Computed values

BaPt3Ge2 (P6/mmm) by r²SCAN → volume 19.7 Å³/atom
IrAgZn6 (Pmm2) by r²SCAN → electrons per atom (filled shells, Ir 5d) 8.6, band centre from the Fermi level (filled shells, Ir 5d) -2.70 eV, electrons per atom (filled shells, Ag 4d) 9.8, band centre from the Fermi level (filled shells, Ag 4d) -5.79 eV, electrons per atom (filled shells, Zn 3d) 10, band centre from the Fermi level (filled shells, Zn 3d) -7.80 eV
SrBr2 (P4/n) by HSE06 → calculated least direct gap 5.57 eV, calculated band gap with spin-orbit coupling 5.53 eV
NASICON-type calcium zirconium phosphate, (0001) facet, top layer Zr, then 3 O, from the bulk band edges by r²SCAN → surface electron affinity 2.75 eV
PtAu (P6₃/mmc, no. 194) by MS2 → energy of formation 0.05 eV/atom
hexagonal Al₄SiC₄, Be-on-Al substitution by the study of a defect (r²SCAN, against HSE06's band edges) → defect's formation energy in mid-gap, under the growth that favours it 0.94 eV
BaV₄F₁₂ (I4/mmm, no. 139) by HSE06 → sizes of the largest moments within atomic spheres (V) 1.91 μB
Tl₅S₂I (I4/mcm, no. 140) by r²SCAN+rVV10 → nearest neighbours (Tl–S) 2.95 Å, nearest neighbours (Tl–I) 3.41 Å
CoTaWO₆ (P4₂nm, no. 102) by r²SCAN+U shifted to the HSE06 gap → refractive index at long wavelengths 2.41, electronic permittivity 5.82, refractive index at 589 nm 2.61, birefringence at long wavelengths 0.033, birefringence at 589 nm 0.120, onset of direct absorption at 1 per μm 2.14 eV
Mn₂Rh₂O₇ (Fd3̄m, no. 227) by r²SCAN+U → shear modulus 76.0 GPa, Young's modulus 198 GPa, Poisson ratio 0.30, density 6.12 g/cm³, hydrostatic bulk modulus 167 GPa, universal anisotropy index 0.36
LaPdBi2 (P4/nmm) by PBEsol → lowest optical phonon at the zone centre (negative if imaginary) 18.98 cm⁻¹
Ga₂GeO₅ (P1̄, no. 2) by r²SCAN → net moment 0.00 μB/atom
Tb₃NS₃ (Pnma, no. 62), at 600 kelvin by r²SCAN → frequency below which heat is carried (50%) 47 cm-1, frequency below which heat is carried (90%) 177 cm-1
Sn₃IrS₈ (R3̄m, no. 166), (101̄7) facet, top layer S (out of 3 S), then S, 2 S (out of 3 S), 2 Sn, S (out of 3 S) and S and, on the other side, top layer 2 S (out of 3 S), then S (out of 3 S), S, SnIr, 2 S (out of 3 S) and 2 Sn by r²SCAN+rVV10 → mean surface energy 0.35 J/m², mean tensile surface stress averaged over directions 0.0 N/m
Ag₂ZnSnS₄ (silver zinc tin sulfide) (I4̄2m, no. 121), -0.5% (110) biaxial strain by PET-OMAD-S (machine-learned potential) → lowest optical phonon at the zone centre (negative if imaginary) 49.78 cm⁻¹
AgCdInS₃ (Cm, no. 8), electrons by HSE06+SOC → highest power factor over relaxation time (300 K) 1.6 ×10¹⁰ W/(m K² s), highest power factor over relaxation time (600 K) 4.4 ×10¹⁰ W/(m K² s), highest power factor over relaxation time (900 K) 7.9 ×10¹⁰ W/(m K² s)
AgRuF₇ (P2₁/c, no. 14), neutral Ag vacancy, Ag-rich growth conditions by r²SCAN+rVV10 → unrelaxed formation energy 4.65 eV, change of net moment 1 μB
Rb₂MnCr₂Se₆ (C2/m, no. 12) by r²SCAN+rVV10 → field gradient Vzz (Rb) -7.38 ×10²¹ V/m², field gradient's asymmetry (Rb) 0.05, quadrupole coupling size (Rb) 23.8 MHz, highest NQR line (Rb) 11.9 MHz, field gradient Vzz (Mn) 0.84 ×10²¹ V/m², field gradient's asymmetry (Mn) 0.16
C8H10 (P21/c), at 2 GPa by HSE06+D3 → calculated smallest direct gap 5.162 eV
Zr₆N₅ (P4/mmm, no. 123) by PBEsol → logarithmic mean energy of the phonons that couple 23.5 meV, London penetration depth without defects 56 nm, coherence length without defects 27 nm, spread of the superconducting gap over the Fermi surface 35 %, product of λ and the phonons' mean square energy 966 meV²
Y₂RhIrGa (Imm2, no. 44) by r²SCAN → shear modulus 38.7 GPa, Young's modulus 105 GPa, Poisson ratio 0.36, density 9.00 g/cm³, hydrostatic bulk modulus 121 GPa, universal anisotropy index 1.4
Cu (111) (Fm3̄m)/Sc₅Ge₃ (0001) (P6₃/mcm) interface by r²SCAN+rVV10 → work of separation 2.65 J/m², shortest distance across 2.39 Å, contact potential 2.27 eV
Al₂In₂PAs₃ (C2/m, no. 12), +3.6% (001) biaxial strain by HSE06 → volume 20.9 Å³/atom
Mg₂NbPt₃Sb₃ (Cc, no. 9) by r²SCAN → energy above hull 0.0 meV/atom, cohesive energy 4.60 eV/atom, density 9.74 g/cm³, formation energy with spin-orbit coupling -0.751 eV/atom